* SrPbSn2O6 [R3]: LDA hole conductivity effective mass (directional harmonic mean) 1.614 m0
* AgIn0.75Ga0.25Te2 [I-42d], disordered solid solution: r2SCAN+rVV10 atomic volume 33 Å³ per atom
* Cs2RbAg2F7 [I4/mmm]: HSE06 largest absolute integrated magnetization in any Ag atomic sphere 0.54 μB, largest absolute integrated magnetization in any F atomic sphere 0.13 μB
* Co1 O6 Sr3 Zn1 [C2/c], (0 0 1) surface plane, Sr-terminated, with O beneath, from the bulk band edges: HSE06 E_vac − E_CBM 2.1 eV
* Ag2 F5 Mg1 [Pbcn]: r2SCAN second-order elastic constant C11 61.5 GPa, second-order elastic constant C12 30.5 GPa, second-order elastic constant C13 43.4 GPa, second-order elastic constant C22 34.6 GPa, second-order elastic constant C23 39.4 GPa, second-order elastic constant C33 62.6 GPa
* Au6 Ca1 Y2 [P6/mmm]: r2SCAN DOS at the Fermi level 0.55 per eV per atom
* Ag1 Cu2 S4 Si1 [I-42m]: r2SCAN saturation magnetization 0.056 T, spin polarization P at the Fermi energy -29 %
* Ba2 I1 O4 P1 [P2_1/c]: r2SCAN electron–LO-phonon coupling constant αe 3.35, electron polaron binding energy 104 meV, electron polaron effective mass 1.0 m0, hole Fröhlich coupling constant 8.10, average LO phonon energy 30 meV
* Ag2 Be1 S4 Si1 [I-4]: r2SCAN+SOC valence-band spin splitting 10 meV, conduction-band spin splitting Δc 0.00 meV
* I-4 Zr3Te(110)/P6_3/mmc Zr(0001): r2SCAN+rVV10 separation work 3.69 J/m^2, shortest interatomic distance across the interface 2.81 Å, junction contact potential -0.83 eV
* Cl8 K2 Np1 Sr1 [P2/m]: HSE06 calculated minimum direct energy gap 2.35 eV
* As3 O12 Rb1 Sn2 [R-3c]: r2SCAN As 4s orbital occupancy per atom 0.5, DOS-weighted average of E − E_VBM over occupied As 4s states -8.54 eV, As 4p orbital occupancy per atom 1.2, DOS-weighted average of E − E_VBM over occupied As 4p states -4.50 eV, O 2p orbital occupancy per atom 5.0, DOS-weighted average of E − E_VBM over occupied O 2p states -2.11 eV
* a-W41N33Al13Ir13: r2SCAN (remark: a learned potential made the glass) harmonic lattice specific heat CV at 100 K 0.103 J/(g K), harmonic lattice specific heat CV at 150 K 0.136 J/(g K), harmonic lattice specific heat CV at 200 K 0.159 J/(g K), harmonic lattice specific heat CV at 250 K 0.176 J/(g K), harmonic lattice specific heat CV at 300 K 0.188 J/(g K), harmonic lattice specific heat CV at 400 K 0.203 J/(g K)
* LaYCu2O2S2 [P4mm], electrons: r2SCAN+SOC max. power factor/τ (T = 300 K) 6.6 ×10¹⁰ W/(m K² s), max. power factor/τ (T = 600 K) 18 ×10¹⁰ W/(m K² s), max. power factor/τ (T = 900 K) 32 ×10¹⁰ W/(m K² s)
* zinc-blende indium monophosphide, antisite P on the In sublattice neighboring a Sn-for-In substitution: r2SCAN binding energy Eb (P_In[+2] + Sn_In[+1] -> (P_In–Sn_In)[+3], isolated defects minus complex) -0.56 eV, binding energy Eb (P_In[+1] + Sn_In[+1] -> (P_In–Sn_In)[+2], isolated defects minus complex) -0.13 eV, binding energy Eb (P_In[0] + Sn_In[+1] -> (P_In–Sn_In)[+1], isolated defects minus complex) 0.27 eV
* Ag3 As3 In2 O12 [C2/c]: r2SCAN mh* (⊥ ab plane) 5.5 m0, a-axis hole mass mh,a 15 m0
* B2 Ge1 Mg1 N4 [I-42m]: HSE06 calculated band gap 4.5 eV
* Sc2Se2S [R3m]: HSE06 calculated lowest direct bandgap 2.957 eV, hole conductivity effective mass (directional harmonic mean) 0.806 m0
* Ge1 K1 La1 S4 [P2_1]: r2SCAN+rVV10 energy offset between the first and second valence bands 0.24 eV
* F10 Pu1 Rb4 [P4/m]: r2SCAN Pu spin moment magnitude (with SOC) 2.62 μB, net spin moment with SOC 1.86 μB per formula unit
* BaLaAu3 [Cmcm]: r2SCAN free-carrier plasma frequency 3.35 eV, Fermi-surface rms average of vF 4.89 ×10⁵ m/s, interconnect figure of merit ρλ 22.7 ×10⁻¹⁶ Ω m², minimum plasma energy ħω_p 2.39 eV, maximum plasma frequency 4.05 eV, best-axis ρλ 16.3 ×10⁻¹⁶ Ω m²
* O8 P2 W1 [C2/m], Li at an interstitial site: DD-RSH-CAM (remark: further charges may be stable) (+1/0) CTL above the VBM 3.77 eV, (+1/0) CTL below the CBM 1.62 eV
* L21 TiPd2Al, (1 1 0) surface plane, d_slab = 15.3 Å: r2SCAN surface formation energy 1.6 J/m^2
* C18H17N3O [P21/m]: r2SCAN+rVV10 energy above the hull (EAH) 167 meV per atom, cohesive energy 5.10 eV atom⁻¹, density ρ 1.33 g cm⁻³